Ca₂Rh₅Ga₂Ge (No. 127) by DFT (r2SCAN) => abs(CQ) for Ga 4.16 MHz, position of the highest-frequency peak in the gallium NQR spectrum 2.09 MHz, main component Vzz of the EFG tensor at Ge 7.20 ×10²¹ V/m², η of the EFG at Ge 0.00, abs(CQ) for Ge 34.1 MHz, position of the highest-frequency peak in the germanium NQR spectrum 5.69 MHz
LaMnF₇ (No. 14) by r²SCAN+U => abs(CQ) for Mn 2.55 MHz, position of the highest-frequency peak in the manganese NQR spectrum 0.737 MHz
Gd₂BiAuO₆ (No. 2) by DFT (r2SCAN) => abs(CQ) for Bi 231 MHz, position of the highest-frequency peak in the bismuth NQR spectrum 38.3 MHz
NbIrGa (No. 187) by DFT (r2SCAN) => abs(CQ) for Ga 57.7 MHz, position of the highest-frequency peak in the gallium NQR spectrum 28.8 MHz
C₈H₁₀Br₂Cl₄N₆O₂Pd (No. 2) by r²SCAN+rVV10 => abs(CQ) for Br 623 MHz, position of the highest-frequency peak in the bromine NQR spectrum 312 MHz
BiPdSbO₆ (No. 163) by DFT (r2SCAN) => abs(CQ) for Sb 75.5 MHz, position of the highest-frequency peak in the antimony NQR spectrum 22.6 MHz, main component Vzz of the EFG tensor at O -12.7 ×10²¹ V/m², η of the EFG at O 0.38, abs(CQ) for O 7.89 MHz, position of the highest-frequency peak in the oxygen NQR spectrum 2.30 MHz
Li₂Cu₂(SO₄)₃ (No. 15) by r²SCAN+U => abs(CQ) for Cu 122 MHz, position of the highest-frequency peak in the copper NQR spectrum 61.5 MHz
Sc₂NbCo₅Si₂ (No. 127) by DFT (r2SCAN) => abs(CQ) for Nb 42.6 MHz, position of the highest-frequency peak in the niobium NQR spectrum 7.10 MHz, main component Vzz of the EFG tensor at Si 0.11 ×10²¹ V/m², η of the EFG at Si 0.29